Simulation summary

At the GFN1-xTB (tight binding) level, tin carbide (Sn7C) in P-43m shows a volume of 28.1 Å³/atom.

According to r2SCAN+rVV10 with HSE06 band edges, Fm-3m VN(100) on F-43m CuBr(100) (remark: this method failed a lab check: a barrier's change between two metals on one substrate) has an electron barrier of 1.10 eV and a hole barrier of 1.08 eV.

At the r2SCAN+D3(BJ) level, the neutral O interstitial (O_i) in intermetallic Mg6RhAg2 in P-3m1 (36-atom supercell, elemental reference states) (remark: doubtful: it includes the strain energy of another functional's geometry) shows a formation energy of -4.37 eV.

According to r2SCAN meta-GGA, a neutral missing Mn atom (V_Mn) in intermetallic Mn2CoAl in F-43m (lattice site 4a (0 0 0), μ_Mn at the Mn-rich limit) has a unrelaxed formation energy of 2.03 eV and a change of net moment of -0.6 μB.

At the r2SCAN+rVV10 level, PbAl2Se2S2 in Cccm shows an electron mass (along c) of 0.41 m_e, an electron mass (along b) of 0.46 m_e and an electron mass (along a) of 3.3 m_e.

At the r2SCAN+rVV10 level, C5H5Ag2Cl2NS in P2_1/c shows an energy above hull of 170 meV/atom, a cohesive energy of 4.40 eV/atom and a density of 3.23 g/cm³.

At the r2SCAN meta-GGA level, intermetallic FeNi6Al in P4/mmm shows a shear modulus of 106 GPa, a Young's modulus of 272 GPa, a Poisson ratio of 0.28, a density of 8.27 g/cm³, a hydrostatic bulk modulus of 206 GPa and a universal anisotropy index of 1.0.

At the HSE06 hybrid DFT level, migration of the Al interstitial in zircon-type ZrSiO4 (3+ charge state) (remark: this method missed its lab check) shows a migration barrier (along [0 0 1]) of 0.51 eV.